Computed values

Calculations on Na₄MgCdPb₂ (P-6m2) with r²SCAN yield a conventional cell volume (8 atoms) of 228.2 Å³ and a volume per atom of 28.52 Å³.
With rev-vdW-DF2, we obtain for ScHf₃N₂S₂ (P3m1) a conventional cell volume of 113.2 Å³, a number of atoms in the cell of 8 and a volume per atom of 14.15 Å³.
With r2SCAN+rVV10, we obtain for RbGeBr₃ (Pmc2₁) a conventional cell volume (10 atoms) of 334.3 Å³.
Calculations on Mg2HgZnTe3S (Cm) with vdW-DF2 yield a conventional cell volume of 526.4 Å³ and a number of atoms in the cell of 16.
Calculations on Cs₄EuBr₆ (R-3c) with r2SCAN+rVV10 yield a conventional cell volume (hexagonal axes, Z = 6) of 2771 Å³.
With GGA-PBEsol, we obtain for WPtS₂Se₂ (Imm2) a conventional cell volume (24 atoms) of 498.2 Å³ and a volume per atom of 20.76 Å³.
With GGA-PBEsol, we obtain for Cs4Au6S5 (P31m) a conventional cell volume of 486.0 Å³ and a number of formula units Z of 1.
Calculations on Na₆O(SO₃)(SO₄) (P3m1) with r²SCAN yield a conventional cell volume (Z = 1) of 222.1 Å³.
With HISS, we obtain for Ag₄Zn₂SnGeS₈ (P1) a conventional cell volume of 356.9 Å³, a number of formula units Z of 1 and a volume per atom of 22.31 Å³.
Calculations on Li₂CaSiO₄ (I-42m) with HSEsol yield a conventional cell volume (16 atoms) of 159.5 Å³.
With r²SCAN, we obtain for SnPbSi₂O₈ (Cmm2) a conventional cell volume (Z = 2) of 245.0 Å³.
With GGA-PBEsol, we obtain for Pd₂Co₃ (C2/m) a conventional cell volume of 123.0 Å³ and a number of atoms in the cell of 10.
Calculations on Lu₂Mg₂Ru (I4/mmm) with r²SCAN yield a conventional cell volume of 225.1 Å³ and a number of formula units Z of 2.
Calculations on Ti6LiZn2Sn3 (C2/m) with PET-OMat-S (machine-learned potential) yield a conventional cell volume of 416.9 Å³ and a number of formula units Z of 2.
Calculations on Ga₂NAs (P3m1) with MACE-MPA-0 (machine-learned potential) yield a conventional cell volume of 138.5 Å³ and a number of formula units Z of 2.
With r²SCAN, we obtain for NaZnAl3As4 (P63mc) a conventional cell volume of 389.7 Å³ and a number of formula units Z of 2.